{"compound": "Ti7C", "space_group": "P3m1", "method": "r2SCAN", "unit-cell volume (Z = 1) [Å³]": 127.2}
{"compound": "PdCo5", "space_group": "No. 189", "method": "r2SCAN", "unit-cell volume (6 atoms) [Å³]": 68.82}
{"compound": "Ba2CoMnO4", "space_group": "P-1", "method": "r2SCAN+U", "unit-cell volume (16 atoms) [Å³]": 268.3}
{"compound": "MnNa2O3", "space_group": "No. 12", "method": "r2SCAN+U", "unit-cell volume (Z = 4) [Å³]": 247.4, "volume per atom [Å³]": 10.31}
{"compound": "CdHgSeTe", "space_group": "No. 156", "method": "Stillinger-Weber (force field)", "unit-cell volume [Å³]": 246.6, "number of formula units Z": 2}
{"compound": "AlSiAs", "space_group": "No. 156", "method": "r2SCAN", "unit-cell volume [Å³]": 527.3, "number of atoms in the cell": 24}
{"compound": "VTlBa2O6", "space_group": "No. 225", "method": "PBEsol", "unit-cell volume (40 atoms) [Å³]": 551.1}
{"compound": "Ag3Pt", "space_group": "No. 221", "method": "r2SCAN", "unit-cell volume (4 atoms) [Å³]": 66.49}
{"compound": "LuV", "space_group": "R-3m", "method": "PBEsol", "remark": "not the ground state", "unit-cell volume (hexagonal axes) [Å³]": 119.0, "number of atoms in the cell": 6, "volume per atom [Å³]": 19.83}
{"compound": "CrNi7O16", "space_group": "No. 164", "method": "r2SCAN+U+rVV10", "unit-cell volume [Å³]": 233.5, "number of atoms in the cell": 24, "volume per atom [Å³]": 9.730}
{"compound": "SnSi3", "space_group": "No. 166", "method": "PET-OMAD-S (machine-learned potential)", "unit-cell volume (hexagonal axes) [Å³]": 297.8, "number of formula units Z": 3}
{"compound": "SmAuGa3", "space_group": "I-4m2", "method": "r2SCAN", "unit-cell volume [Å³]": 199.5, "number of formula units Z": 2}
{"compound": "ZnRhY", "space_group": "No. 189", "method": "r2SCAN+rVV10", "unit-cell volume (Z = 3) [Å³]": 166.7, "volume per atom [Å³]": 18.52}
{"compound": "InMg4PTe4", "space_group": "No. 4", "method": "HSE06", "unit-cell volume [Å³]": 639.0, "number of atoms in the cell": 20, "volume per atom [Å³]": 31.95}
{"compound": "L12 Al3Pu", "method": "LDA", "unit-cell volume (4 atoms) [Å³]": 72.45, "volume per atom [Å³]": 18.11}
{"compound": "ScLa3O6", "space_group": "No. 6", "method": "PBEsol", "remark": "doubtful: it relaxed to a cell whose proportions differ from the given one's by over 8%", "unit-cell volume [Å³]": 153.3, "number of atoms in the cell": 10}
{"compound": "CdGeSi2O7", "space_group": "No. 5", "method": "MACE-MPA-0 (machine-learned potential)", "unit-cell volume [Å³]": 248.1, "number of atoms in the cell": 22}
{"compound": "In15Co2Eu3", "space_group": "No. 127", "method": "r2SCAN", "unit-cell volume [Å³]": 951.6, "number of formula units Z": 2, "volume per atom [Å³]": 23.79}
{"compound": "RbLiPtF6", "space_group": "P-31m", "method": "r2SCAN", "unit-cell volume (Z = 2) [Å³]": 269.9}
{"compound": "Rh2Pb3Te3", "space_group": "No. 148", "method": "r2SCAN+rVV10", "unit-cell volume (hexagonal axes) [Å³]": 1310, "number of formula units Z": 6}
{"compound": "TiHf2B4N", "space_group": "No. 166", "method": "r2SCAN", "unit-cell volume (hexagonal axes) [Å³]": 235.9, "number of atoms in the cell": 24}
{"compound": "NbLaO", "space_group": "No. 129", "method": "r2SCAN", "unit-cell volume [Å³]": 108.7, "number of formula units Z": 2}
{"compound": "ZrTiFe2", "space_group": "P4/mmm", "method": "EAM (force field)", "unit-cell volume [Å³]": 59.11, "number of formula units Z": 1}
{"compound": "TaGeSi", "space_group": "No. 107", "method": "r2SCAN", "unit-cell volume [Å³]": 91.77, "number of atoms in the cell": 6}
{"compound": "AlSc3Ba6O12", "space_group": "No. 38", "method": "PBEsol", "unit-cell volume (44 atoms) [Å³]": 703.7, "volume per atom [Å³]": 15.99}
{"compound": "Pt6FeCo", "space_group": "No. 139", "method": "MACE-MPA-0 (machine-learned potential)", "unit-cell volume (Z = 2) [Å³]": 237.2}
{"compound": "Ag2PdLi2", "space_group": "No. 166", "method": "r2SCAN", "unit-cell volume (hexagonal axes, 15 atoms) [Å³]": 231.2, "volume per atom [Å³]": 15.41}
{"compound": "Co5NiTi", "space_group": "No. 123", "method": "BEEF-vdW", "unit-cell volume [Å³]": 87.87, "number of formula units Z": 1}
{"compound": "Sc8MgS4", "space_group": "No. 87", "method": "r2SCAN", "unit-cell volume [Å³]": 546.3, "number of atoms in the cell": 26, "volume per atom [Å³]": 21.01}
{"compound": "Ga4RhLaSi2", "space_group": "No. 123", "method": "r2SCAN", "unit-cell volume [Å³]": 146.3, "number of formula units Z": 1}
{"compound": "Ga2Ni4Nd2Ca", "space_group": "No. 12", "method": "PBEsol", "unit-cell volume [Å³]": 323.1, "number of atoms in the cell": 18}
{"compound": "magnesium chloride", "space_group": "No. 186", "method": "r2SCAN+D4", "unit-cell volume (Z = 2) [Å³]": 133.4, "volume per atom [Å³]": 22.23}